First-principles data

formula & space group & method & result \\
\hline
MgAgAu$_2$ & Fm$\bar{3}$m & DFT-r2SCAN & unit cell volume (16 atoms) 279.5 Å³ \\
Si$_5$Ge$_3$Sn$_2$ & R3m & MACE-MPA-0 (machine-learned potential) & unit cell volume (hexagonal axes) 716.3 Å³; number of atoms in the cell 30 \\
RaAl$_2$S$_4$ & Cccm & r2SCAN+rVV10 & unit cell volume 742.3 Å³; number of formula units Z 4 \\
CNSeI & Pnma & DFT-r2SCAN & unit cell volume 452.2 Å³; number of formula units Z 4 \\
K$_2$SnSeTe & P2$_1$/m & DFT-r2SCAN & unit cell volume (Z = 2) 394.1 Å³; volume per atom 39.41 Å³ \\
ScNbO$_4$ & Cmmm & DFT-r2SCAN & unit cell volume (12 atoms) 142.4 Å³ \\
Sr2ZrHfO6 & P4/mcc & MACE-MPA-0+D3(BJ) (machine-learned potential) & unit cell volume 278.6 Å³; number of formula units Z 2; volume per atom 13.93 Å³ \\
Y$_2$Mn$_2$Ga$_2$B & C2/m & PET-OMAD-S (machine-learned potential) & unit cell volume 229.0 Å³; number of formula units Z 2; volume per atom 16.36 Å³ \\
Li$_6$CoAs$_2$ & P$\bar{6}$2m & PET-OMat-S (machine-learned potential) & unit cell volume 132.9 Å³; number of formula units Z 1 \\
NaAl$_4$W$_3$Re$_4$O$_{27}$ & Pc & DFT-r2SCAN & unit cell volume 1011 Å³; number of atoms in the cell 78; volume per atom 12.96 Å³ \\
CsScS$_2$ & C2/c & DFT-r2SCAN & unit cell volume (64 atoms) 2084 Å³; volume per atom 32.57 Å³ \\
K$_3$Li$_3$PAs & R3m & DFT-PBEsol & unit cell volume (hexagonal axes) 644.2 Å³; number of formula units Z 3; volume per atom 26.84 Å³ \\